(011) Lu2Si2O7 surface [No. 14], O-terminated, with Lu, O and O beneath, from the bulk band edges by r²SCAN → surface electron affinity χ 1.2 eV
(110) stannite CdCu2GeS4 surface, terminated by a half-occupied layer of Cu, with S beneath, from the bulk band edges by r²SCAN → surface electron affinity χ 4.8 eV
(10-1) Ta3GdO9 surface [No. 11], Gd-terminated, with 2 O beneath, from the bulk band edges by HSE06 → surface electron affinity χ 2.1 eV
(101) AlAg2BO4 surface [No. 82], Ag-terminated, with O beneath, from the bulk band edges by HSE06 → surface electron affinity χ 3.4 eV
(111) InRbS2 surface [No. 15], In-terminated, with 2 Rb beneath, from the bulk band edges by r2SCAN+rVV10 → surface electron affinity χ 2.3 eV
(001) Cd4CsAs3 surface [No. 123], terminated by a half-occupied layer of Cs, with As beneath, from the bulk band edges by r2SCAN+rVV10 → surface electron affinity χ 1.4 eV
(101) BiGaNi2Zr2 surface [No. 122], Ni-terminated, with ZrBi, Ni and ZrGa beneath, from the bulk band edges by r²SCAN → surface electron affinity χ 3.7 eV
(01-12) CdRb4Br6 surface [No. 167], Br-terminated, with 2 Rb beneath, from the bulk band edges by r2SCAN+rVV10 → surface electron affinity χ 3.0 eV
(001) Cd2HgMgS4 surface [No. 121], terminated by a half-occupied layer of Cd, with 2 S beneath, from the bulk band edges by HSE06 → surface electron affinity χ 4.0 eV
(100) InGeS3 surface [No. 12], S-terminated, with S and InGe beneath, from the bulk band edges by r2SCAN+rVV10 → surface electron affinity χ 4.9 eV
(001) Y13Gd3O24 surface [No. 5], YO3-terminated, with 2 Y beneath, from the bulk band edges by r²SCAN → surface electron affinity χ 0.6 eV
GeBiSbS4, two-dimensional (2D) nanosheet by r²SCAN (remark: doubtful) → electron affinity χ 5.9 eV